| crystal | space group | system | functional | remark | result |
|---|---|---|---|---|---|
| LaYZn2As2O2 | No. 99 | Mg_Y defect, in the growth that favours it most | r2SCAN with HSE06 band edges | - | defect formation energy at mid-gap 0.95 eV |
| MgP2O6 | No. 15 | - | DFT (r2SCAN) | - | Fröhlich polaron constant α of conduction electrons 2.00; Eb (electron polaron) 178 meV; polaron mass for electrons 0.75 m0; αh 5.18; hole polaron binding energy 479 meV; averaged LO-phonon energy ELO 87 meV |
| Au (111)–monolayer WS2 interface | - | - | r2SCAN+rVV10 | - | unrelaxed interfacial cleavage energy 0.584 J/m^2; monolayer–substrate separation 2.91 Å; WF of the contact 5.28 eV; shift of the vacuum level caused by the 2D overlayer -0.636 eV |
| lanthanum titanium antimonide (La3TiSb5) | No. 193 | - | EV93 | doubtful: the k-mesh, or the interpolation on it, may be too coarse | density of states within about 0.4 eV of the Fermi energy 0.434 states/eV per atom |
| C12H16O2 | No. 14 | - | r2SCAN+rVV10 | - | atomic volume 7.7 Å^3/atom |
| CaRuO3 | R-3c | - | DFT (r2SCAN) | - | absolute value of the nuclear quadrupole coupling constant of ruthenium 13.1 MHz; maximum ruthenium nuclear quadrupole resonance (NQR) frequency 3.93 MHz; principal component of the electric field gradient at the oxygen site 9.07 ×10²¹ V/m²; EFG asymmetry parameter η at the O site 0.03; absolute value of the nuclear quadrupole coupling constant of oxygen 5.62 MHz; maximum oxygen nuclear quadrupole resonance (NQR) frequency 1.68 MHz |
| Ca6SeTe5(010) slab | No. 12 | 13.2 Å film | hybrid DFT (HSE06) | - | calculated direct band gap 2.322 eV |
| intermetallic In12Sn3Bi | No. 123 | - | DFT (r2SCAN) | - | Sn 5p PDOS per atom integrated over occupied states 2.3; occupied Sn 5p band center relative to the Fermi level -2.96 eV; Bi 6s PDOS per atom integrated over occupied states 1.8; occupied Bi 6s band center relative to the Fermi level -10.69 eV; Bi 6p PDOS per atom integrated over occupied states 3.0; occupied Bi 6p band center relative to the Fermi level -2.82 eV |